Calculated properties

Within r2SCAN, scandium trifluoride (ScF<sub>3</sub>) (space group P-3m1) is found to have a unit cell volume of 47.80 Å³, a number of atoms in the cell of 4 and a volume per atom of 11.95 Å³.
SrCaSnPbTe<sub>4</sub> (space group P2/m) was studied in PET-OMAD-S (machine-learned potential), where its unit cell volume equals 267.1 Å³ and its number of formula units Z equals 1.
Within r2SCAN, DyTaO4 (space group C2/c) is found to have a unit cell volume (Z = 4) of 293.5 Å³.
Rh<sub>2</sub>SnTe<sub>2</sub> (space group P6<sub>3</sub>/mmc) was studied in r2SCAN+rVV10, where its unit cell volume equals 220.0 Å³ and its number of atoms in the cell equals 10.
Hf<sub>5</sub>Hg (space group P4/mmm) was studied in TM, where its unit cell volume equals 128.5 Å³ and its number of atoms in the cell equals 6.
Within PET-OMAD-S (machine-learned potential), In<sub>7</sub>Sn<sub>2</sub> (space group P-31m) is found to have a unit cell volume of 232.5 Å³ and a number of atoms in the cell of 9.
InSc<sub>2</sub>N<sub>3</sub> (space group I4/mmm) was studied in PW91, where its unit cell volume (Z = 2) equals 145.8 Å³.
MgCr5Se8 (space group F-43m) was studied in SevenNet-0 (machine-learned potential), where its unit cell volume equals 1228 Å³, its number of formula units Z equals 4 and its volume per atom equals 21.93 Å³.
Within r2SCAN, at 300 K with vibrations, zinc-blende boron arsenide is found to have a unit cell volume of 110.6 Å³, a number of atoms in the cell of 8 and a volume per atom of 13.82 Å³.
Within PET-OMAD-S (machine-learned potential), Ge2STe (space group Pm) is found to have a unit cell volume (4 atoms) of 97.06 Å³.
Li<sub>2</sub>CdTa<sub>2</sub>O<sub>7</sub> (space group I4/mmm) was studied in MACE-MPA-0 (machine-learned potential), where its unit cell volume equals 292.5 Å³, its number of formula units Z equals 2 and its volume per atom equals 12.19 Å³.
Within r2SCAN+rVV10, AgIn<sub>2</sub>AsSe<sub>2</sub> (space group Cm) is found to have a unit cell volume of 334.4 Å³ and a number of formula units Z of 2.
CaLaAgSeTe2 (space group Cmcm) was studied in HISS+SOC, where its unit cell volume equals 711.7 Å³ and its number of formula units Z equals 4.
rock-salt yttrium monosulfide (space group Fm-3m) was studied in PET-OMAD-S (machine-learned potential), where its unit cell volume (Z = 4) equals 162.6 Å³ and its volume per atom equals 20.32 Å³.
2H-tungsten disulphide was studied in r2SCAN+rVV10, where its unit cell volume (6 atoms) equals 108.8 Å³ and its volume per atom equals 18.14 Å³.
Ti₆IrNbO₁₆ (space group C2/m, no. 12) was studied in r2SCAN, where its unit cell volume equals 510.7 Å³, its number of formula units Z equals 2 and its volume per atom equals 10.64 Å³.